DFT results

We ran r²SCAN on BaAg2In (R-3m, No. 166) and found that its formation energy from the elements is -0.32 eV/atom.

We ran r²SCAN on Ca2Ag3AlSn4 (P-4m2) and found that its formation energy from the elements is -0.31 eV/atom.

We ran r²SCAN on CaLa2IrO6 (P-1, No. 2) and found that its formation energy from the elements is -2.79 eV/atom.

When Ce4MoO10 (R-3m, No. 166) is calculated with r2SCAN+U, the formation energy from the elements is -3.38 eV/atom.

We ran r²SCAN on LaPdZn (Pnma, No. 62) and found that its formation energy from the elements is -0.72 eV/atom.

We ran r2SCAN+U on Li3Cu4CoO8 (C2/m, No. 12) and found that its formation energy from the elements is -1.26 eV/atom.

We ran r²SCAN on Ba2YCu3O6F (Pmmm, No. 47) and found that its formation energy from the elements is -2.21 eV/atom.

When Sn2Pb2SeTe3 (I4/mmm) is calculated with GGA-PBEsol, the formation energy from the elements is -0.34 eV/atom.

When NbAl12 (Im-3, No. 204) is calculated with r²SCAN, the formation energy from the elements is -0.06 eV/atom.

When B5N3PAs (Imm2, No. 44) is calculated with r2SCAN+SOC, the formation energy from the elements is -0.34 eV/atom.

When ZnCoF6 (R-3, No. 148) is calculated with r2SCAN+U, the formation energy from the elements is -2.07 eV/atom.

We ran r²SCAN on Ca2Zn2Ga (C2/c, No. 15) and found that its formation energy from the elements is -0.38 eV/atom.

When CaCl2-type CaBr2 (Pnnm, No. 58) is calculated with B3LYP, the formation energy from the elements is -2.33 eV/atom. As measured, CaBr2 (Pnnm) has a formation enthalpy of -672.4 kJ/mol (orthorhombic, 298 K).

We ran r²SCAN on K7CaLu2B15O30 (R32, No. 155) and found that its formation energy from the elements is -2.74 eV/atom.

When NbBSe (R-3m, No. 166) is calculated with r2SCAN+D3(BJ), the formation energy from the elements is -0.93 eV/atom.

When ZnScInS3 (Cmcm, No. 63) is calculated with r²SCAN, the formation energy from the elements is -1.27 eV/atom.

We ran r²SCAN on FeIr5In4 (P4/mmm, No. 123) and found that its formation energy from the elements is -0.14 eV/atom.

We ran LDA on Sc4AgCu2Zn (R-3m, No. 166) and found that its formation energy from the elements is -0.29 eV/atom.

When GeSn3S5Te3 (P3m1, No. 156) is calculated with HSE06+D3(BJ) (remark: doubtful: it includes the strain energy of another functional's geometry), the formation energy from the elements is -0.26 eV/atom.

When Ca4Ga2Al (R-3m, No. 166) is calculated with r²SCAN, the formation energy from the elements is -0.32 eV/atom.

We ran optB88-vdW on BaBe2P2 (I4/mmm, No. 139) and found that its formation energy from the elements is -0.84 eV/atom.

We ran r2SCAN+rVV10 on Ca2YTe3 (P4/nmm, No. 129) and found that its formation energy from the elements is -1.79 eV/atom.

When BaSe2Te (P-421m, No. 113) is calculated with HSE, the formation energy from the elements is -1.20 eV/atom.

We ran r²SCAN on Ac3NbO6Cl3 (P21/m) and found that its formation energy from the elements is -3.23 eV/atom.